DFT results

Compound; Symmetry; Functional; Result
F-43m BeTe(110) on Pca21 Bi2MoO6(100); -; r2SCAN+rVV10 with HSE06 band edges; "valence offset (film less substrate) 2.91 eV; conduction offset (film less substrate) 2.25 eV"
Ca2LaGa4; Immm; r2SCAN; "shear modulus 36.6 GPa; Young's modulus 88.8 GPa; Poisson ratio 0.21; density 4.66 g/cm³; hydrostatic bulk modulus 50.5 GPa; universal anisotropy index 0.35"